InTaO4 (Cmmm), +1% uniaxial strain along [100] by DFT-PBEsol => energy relative to the unstrained cell 1.483 meV/atom, uniaxial stress, positive in tension 4.158 GPa
Lu(10-10) (P63/mmc)/IrF3(01-12) (R-3c) Schottky contact by r2SCAN+rVV10 with HSE06 band edges (remark: this method failed a lab check: a barrier's change between two metals on one substrate) => electron barrier 2.36 eV, hole barrier 0.87 eV
ZrAgAu (Imm2) by DFT-r2SCAN => interband ε2 (3 eV) 10, interband ε2 (5 eV) 11
orthorhombic La4O4TeS (Cmmm), +0.8% biaxial strain in the (100) plane by DFT-r2SCAN => volume 21.5 Å³/atom
orthorhombic Ta2Ti2Pb4O13 (Imm2) by r2SCAN shifted to the HSE06 gap => onset of direct absorption at 1 per μm 3.42 eV, theoretical onset above band gap 0.85 eV, onset of direct absorption at 10 per μm 4.19 eV, direct absorption at 589 nm 0.00 per μm, efficiency of an ideal solar cell 0.5 μm thick by direct absorption 1.4 %
Ti5TaC6 (C2/m) by DFT-r2SCAN => plasma frequency 4.73 eV, rms Fermi velocity 6.98 ×10⁵ m/s, resistivity times mean free path 15.5 ×10⁻¹⁶ Ω m², lowest plasma frequency 4.70 eV, highest plasma frequency 4.79 eV, resistivity times mean free path along best axis 15.0 ×10⁻¹⁶ Ω m²
monoclinic NbCeRa2O6 (C2/m) by r2SCAN+U => sizes of spin moments (with spin-orbit coupling, Ce) 0.92 μB, net spin moment (with spin-orbit coupling) 0.99 μB per formula unit
tetragonal AlGaAu2S4 (I-4) by DFT-HSE06 => theoretical band gap 1.47 eV
Co9FeO20 (P-1) by r2SCAN+U+rVV10 => energy of formation -0.83 eV/atom
monoclinic Sn3Ca2O8(100) (C2/m), Ca-terminated, with 4 O beneath, from the bulk band edges by DFT-HSE06 => surface electron affinity 0.95 eV
tetragonal InZnZrHf (I4/mmm) by DFT-HSE06 => density of states within about 0.4 eV of the Fermi level 0.624 states/eV per atom, shear modulus (Hill average) 30.72 GPa, Young's modulus (Hill average) 83.82 GPa, highest zone-centre vibration of the computed cell 205.3 cm⁻¹, energy of mixing from Zr2ZnIn and Hf2ZnIn in the P4/mmm structure -6.728 meV/atom, Poisson's ratio (Hill average) 0.364
GaAl2Te3 (C2/m) by r2SCAN+rVV10 => field gradient Vzz (Ga) -9.76 ×10²¹ V/m², field gradient's asymmetry (Ga) 0.03, quadrupole coupling size (Ga) 40.4 MHz, highest NQR line (Ga) 20.2 MHz
cubic OsLaRb2O6 (Fm-3m) by DFT-r2SCAN => energy of formation -2.06 eV/atom
triclinic NiS2F2 (P-1) by r2SCAN+rVV10 => elastic constant (C11) 180 GPa, elastic constant (C12) 22.1 GPa, elastic constant (C13) 14.7 GPa, elastic constant (C22) 49.2 GPa, elastic constant (C23) 25.5 GPa, elastic constant (C33) 104 GPa
orthorhombic Ni2Sr3O5 (Immm) by r2SCAN+U => hole mass (along b) 1.0 m_e, hole mass (along a) 5.1 m_e
K2Hf(AsO4)2 (P-3) by r2SCAN + spin-orbit coupling => valence spin splitting 0.00 meV, valence spin splitting coefficient α 0.00 eV Å, conduction spin splitting 0.00 meV, conduction spin splitting coefficient α 0.00 eV Å